Calculations on FeB-type PtY with PBEsol yield a conventional cell volume (Z = 4) of 171.3 Å³ and a volume per atom of 21.41 Å³.
Calculations on monoclinic ZrMo<sub>2</sub>O<sub>8</sub> (zirconium molybdate) [#12] with PET-OMat-S+D3(BJ) (machine-learned potential) yield a cell volume V of 338.9 Å³ and a number of formula units Z of 2.
With HSEsol, we obtain for tetragonal Fe<sub>3</sub>NiTi<sub>8</sub> [#89] a unit cell volume of 172.3 Å³ and a number of atoms in the cell of 12.
Calculations on tetragonal AgGa<sub>4</sub>Ru<sub>2</sub> [#139] with PET-OMat-S (machine-learned potential) yield a cell volume V of 227.5 Å³ and a number of formula units Z of 2.
Calculations on Nb3V3C4 [Amm2] with LAK yield a unit-cell volume of 222.3 Å³ and a number of atoms in the cell of 20.
Calculations on orthorhombic BMg<sub>3</sub>Pt<sub>5</sub> [#26] with r2SCAN yield a volume of the conventional unit cell of 264.8 Å³, a number of atoms in the cell of 18 and a volume per atom of 14.71 Å³.
With SevenNet-0 (machine-learned potential), we obtain for cubic AlNb<sub>4</sub>Te<sub>8</sub> [#216] a unit cell volume (Z = 4) of 1432 Å³.
With PET-OMat-S (machine-learned potential), we obtain for tetragonal AgCa<sub>2</sub>Pt<sub>4</sub>Sb<sub>3</sub> [#115] a unit cell volume of 224.0 Å³ and a number of atoms in the cell of 10.
Calculations on rhombohedral C<sub>2</sub>P<sub>3</sub>Zr<sub>5</sub> [#166] with PBEsol yield a unit cell volume (hexagonal axes) of 473.3 Å³ and a number of formula units Z of 3.
With LDA, we obtain for trigonal Ge<sub>2</sub>SrZn<sub>2</sub> [#164] a volume of the conventional unit cell (Z = 1) of 107.1 Å³.
Calculations on orthorhombic CuMgSe<sub>2</sub> [#36] with PBEsol yield a cell volume of 342.9 Å³ and a number of atoms in the cell of 16.
Calculations on triclinic B<sub>3</sub>Pd [#2] with r2SCAN yield a cell volume V of 672.5 Å³ and a number of formula units Z of 18.
With r2SCAN, we obtain for ZnS2 [Pa-3] a cell volume V of 210.7 Å³, a number of formula units Z of 4 and a volume per atom of 17.56 Å³.
Calculations on tetragonal BCLa [#107] with PBEsol yield a volume of the conventional unit cell (6 atoms) of 107.8 Å³ and a volume per atom of 17.96 Å³.
Calculations on monoclinic BaCo<sub>3</sub>O<sub>6</sub>Sr<sub>2</sub> [#5] with revPBE yield a unit cell volume (Z = 2) of 383.6 Å³.
Calculations on rock-salt yttrium arsenide [#225] with HSE06 yield a unit cell volume (Z = 4) of 196.6 Å³.